Formula  Symmetry  Functional  Remark  Result
tantalum(III) nitride  P$\bar{6}$2m  DFT (PBE)  -  unit cell volume 68.22 Å³; number of formula units Z 3
Zr$_{2}$Al$_{3}$  Fdd2  r2SCAN+rVV10  -  unit cell volume 740.4 Å³; number of atoms in the cell 40
CaLu$_{2}$FeO$_{6}$  R$\bar{3}$  MACE-MPA-0 (machine-learned potential)  -  unit cell volume (hexagonal axes) 388.8 Å³; number of formula units Z 3
Zr$_{3}$Ta$_{6}$B$_{2}$C  C2/m  DFT (r2SCAN)  -  unit cell volume 403.3 Å³; number of atoms in the cell 24; volume per atom 16.80 Å³
double perovskite Sr$_{2}$InTaO$_{6}$  -  DFT (r2SCAN)  -  unit cell volume (20 atoms) 268.4 Å³
AlB$_{3}$As$_{4}$  Imm2  revPBE+D3(BJ)  -  unit cell volume (Z = 2) 285.4 Å³
MgAu$_{2}$O$_{4}$  I4$_{1}$/a  HISS+SOC  -  unit cell volume 330.0 Å³; number of atoms in the cell 28
NaCl-type lanthanum monosulphide  -  PET-MAD-S 1.6 (machine-learned potential)  -  unit cell volume (Z = 4) 204.9 Å³
LaNi$_{4}$Sn  Cmmm  DFT (r2SCAN)  -  unit cell volume (Z = 2) 190.2 Å³; volume per atom 15.85 Å³
Zn$_{12}$Ge$_{5}$O$_{20}$(CO$_{4}$)  P1  r2SCANh  -  unit cell volume (42 atoms) 533.8 Å³; volume per atom 12.71 Å³
Mo3ReS6Se2  P3m1  GFN1-xTB (tight binding)  doubtful: it relaxed to a cell whose proportions differ from the given one's by over 8%  unit cell volume (12 atoms) 218.4 Å³
CaHf(H$_{2}$PO$_{2}$)$_{6}$  R$\bar{3}$  DFT (r2SCAN)  -  unit cell volume (hexagonal axes) 1197 Å³; number of atoms in the cell 96
HfTi$_{2}$Te$_{3}$H$_{6}$  Cm  DFT (r2SCAN)  -  unit cell volume 308.3 Å³; number of atoms in the cell 24
MoReSe$_{4}$  P$\bar{6}$m2  PBE+D3(BJ)  -  unit cell volume 116.5 Å³; number of atoms in the cell 6; volume per atom 19.42 Å³
ordered ZnS$_{0.6}$Se$_{0.2}$Te$_{0.2}$  R3m  Stillinger-Weber (force field)  -  unit cell volume (hexagonal axes) 672.9 Å³; number of atoms in the cell 30
WCuIrRh  F222  hybrid DFT (HSE06)  -  unit cell volume 219.1 Å³; number of atoms in the cell 16; volume per atom 13.70 Å³
LuSF  P4/nmm  DFT (r2SCAN)  -  unit cell volume 92.46 Å³; number of atoms in the cell 6
Sc$_{2}$PbTe$_{4}$  Pnma  PET-OMAD-S (machine-learned potential)  -  unit cell volume (Z = 4) 824.7 Å³
CsSnBiBr$_{6}$  P312  vdW-DF-cx  -  unit cell volume (Z = 1) 384.5 Å³
AlC$_{2}$P  P$\bar{4}$m2  DFT (r2SCAN)  -  unit cell volume 41.88 Å³; number of formula units Z 1
Ba$_{3}$Rh$_{2}$Au$_{2}$  C2/m  DFT (r2SCAN)  -  unit cell volume 420.1 Å³; number of formula units Z 2
ScAuAg  I4mm  PET-OMat-S (machine-learned potential)  -  unit cell volume 112.9 Å³; number of atoms in the cell 6
V2Mo5  C2/m  DFT (r2SCAN)  -  unit cell volume 208.7 Å³; number of formula units Z 2
CsScMnBr6  P312  hybrid DFT (HSE06)  -  unit cell volume 345.9 Å³; number of formula units Z 1
SrV2F8  C2/m  PBE+U  -  unit cell volume (22 atoms) 254.5 Å³
LiIn$_{5}$Se$_{4}$S$_{4}$  F$\bar{4}$3m  r2SCAN+rVV10  -  unit cell volume 1326 Å³; number of atoms in the cell 56
Mg4ThS6  Cmcm  DFT (r2SCAN)  -  unit cell volume (44 atoms) 855.8 Å³
zinc blende boron monophosphide  -  r2SCAN+rVV10  -  unit cell volume 93.04 Å³; number of atoms in the cell 8
V$_{4}$MnRu$_{5}$  P4/mmm  DFT (r2SCAN)  -  unit cell volume (Z = 1) 135.0 Å³; volume per atom 13.50 Å³
Cu5WPS8  P-4m2  DFT (r2SCAN)  -  unit cell volume (15 atoms) 284.2 Å³; volume per atom 18.95 Å³
ordered GaSBr$_{0.5}$I$_{0.5}$  Pmm2  rVV10  -  unit cell volume (6 atoms) 153.8 Å³
TiBiO$_{3}$  Pm$\bar{3}$m  PET-OMat-S (machine-learned potential)  -  unit cell volume 62.33 Å³; number of atoms in the cell 5